Compound & Symmetry & Theory & Remark & Total-energy difference E − E(ordered I-4) [meV per atom] \\
\hline
BeCu$_{2}$PbTe$_{4}$ & Ama2 & DFT-r2SCAN & doubtful: it includes the strain energy of another functional's geometry & 10.86 \\